* CaMnF6 (No. 225): r2SCAN+U energy above hull (E_hull) 12 meV per atom, mass density 2.62 g/cm3; vs experiment: CaMnF6 (LiSbF6 type, R-3): density 3.07 g/cm³ (powder, X-ray density)
* LiScTeS4 (No. 74): r²SCAN energy above hull (E_hull) 42 meV per atom, atomisation energy per atom 3.93 eV atom⁻¹, mass density 3.26 g/cm3, heat of formation with spin-orbit effects included -1.108 eV atom⁻¹
* Cd(OH)Br (No. 186): r2SCAN+rVV10 energy above hull (E_hull) 17 meV per atom, atomisation energy per atom 3.16 eV atom⁻¹, mass density 5.43 g/cm3
* Ho2CuB4O10 (No. 14): r2SCAN+U (remark: 4f levels left out) energy above hull (E_hull) 0.0 meV per atom, mass density 6.49 g/cm3, M_tot (excl. 4f) 1 μB per formula unit
* BaIn2ZrF8 (No. 10): r²SCAN energy above hull (E_hull) 141 meV per atom, atomisation energy per atom 4.90 eV atom⁻¹, mass density 4.49 g/cm3
* K2PbI4 (No. 65): r2SCAN+rVV10 energy above hull (E_hull) 18 meV per atom, atomisation energy per atom 2.80 eV atom⁻¹, mass density 4.01 g/cm3, heat of formation with spin-orbit effects included -1.221 eV atom⁻¹
* SrThBr6 (No. 12): r2SCAN+rVV10 energy above hull (E_hull) 69 meV per atom, atomisation energy per atom 4.22 eV atom⁻¹, mass density 4.43 g/cm3, heat of formation with spin-orbit effects included -2.073 eV atom⁻¹
* Sr6N3H2I (No. 164): r²SCAN energy above hull (E_hull) 11 meV per atom, atomisation energy per atom 3.52 eV atom⁻¹, mass density 4.35 g/cm3, heat of formation with spin-orbit effects included -0.931 eV atom⁻¹
* RbThTe2Cl (No. 11): r2SCAN+rVV10 energy above hull (E_hull) 29 meV per atom, atomisation energy per atom 4.45 eV atom⁻¹, mass density 5.03 g/cm3, heat of formation with spin-orbit effects included -1.744 eV atom⁻¹
* Sr4AuZn (No. 123): r²SCAN energy above hull (E_hull) 36 meV per atom, atomisation energy per atom 2.34 eV atom⁻¹, mass density 4.64 g/cm3, heat of formation with spin-orbit effects included -0.332 eV atom⁻¹
* Na3PaF8 (No. 221): r²SCAN energy above hull (E_hull) 0.0 meV per atom, atomisation energy per atom 5.00 eV atom⁻¹, mass density 4.72 g/cm3, heat of formation with spin-orbit effects included -3.620 eV atom⁻¹
* MgFe2(PO4)2 (No. 15): r2SCAN+U energy above hull (E_hull) 42 meV per atom, mass density 3.62 g/cm3
* RbLiU2S5 (I4/mcm): r²SCAN energy above hull (E_hull) 8 meV per atom, atomisation energy per atom 4.88 eV atom⁻¹, mass density 5.79 g/cm3, heat of formation with spin-orbit effects included -1.763 eV atom⁻¹
* Na3Sr2WO6 (C2/m): r2SCAN+U energy above hull (E_hull) 69 meV per atom, mass density 5.15 g/cm3
* C11H11Cl4N3OPd (P-1): r2SCAN+rVV10 energy above hull (E_hull) 201 meV per atom, atomisation energy per atom 4.72 eV atom⁻¹, mass density 2.15 g/cm3
* Rb3Br2Cl (No. 71): r2SCAN+rVV10 energy above hull (E_hull) 8 meV per atom, atomisation energy per atom 3.20 eV atom⁻¹, mass density 3.25 g/cm3